Q: What does optB88-vdW give for gold bismuth sulfide (AuBiS) (space group No. 1) (lattice fixed to that of CuBiS)?
A: The near-Fermi-level density of states (DOS, window half-width ≈ 0.2 eV) is 0.069 states/eV per atom.

Q: What does DFT (LDA) give for a (0 1 0)-oriented surface of zirconium antimonide (ZrSb) (space group No. 63) (t_film = 5.2 Å)?
A: The near-Fermi-level density of states (DOS, window half-width ≈ 0.2 eV) is 0.919 states/eV per atom.